HfTiCN [#123]; SevenNet-0 (machine-learned potential); lowest ω_opt(Γ) (< 0 if imaginary) 155.2 cm⁻¹
TiHfN₂Cl₂ [#25], 2D form, 1 layer; PBE+D3(BJ); cleavage energy 0.27 J/m^2
Ga₂Ni₇Ta₃ [#164], no spin; r²SCAN; cell volume per atom 12.7 Å³ per atom
NbTiSiGe [#35]; GGA-PBEsol; lowest ω_opt(Γ) (< 0 if imaginary) 35.12 cm⁻¹; electron-phonon interaction constant lambda 0.760; electronic mean free path at T = 300 K 3.661 nm
AlZn₄Ca [#65]; r2SCAN, for the best-conducting or the mean polarisation; energy ħω_pl of the lowest plasma resonance (highest-conductivity or mean polarisation) 12.33 eV
PbCs₂GeBr₆ [#164]; r2SCAN+rVV10; total magnetic moment per atom 0.00 μB/atom
UCs₂O₄ [#139]; HSE06; calculated smallest direct gap 3.80 eV
MgSeO₄ [#63]; r²SCAN; total magnetic moment per atom 0.00 μB/atom